hybrid DFT (HSE06) gives Ac₄Ni₄Hf₃Sn₄F₈ [P3m1] an elastic modulus E at the HSE06 level of 109 GPa, a shear modulus (HSE06) of 41 GPa, a K_HSE06 of 103 GPa and a characteristic acoustic impedance of 37.6 MRayl.